## FeCoPt2 (space group Pmm2)
LDA (VWN) results
calculated band gap: 0.0 eV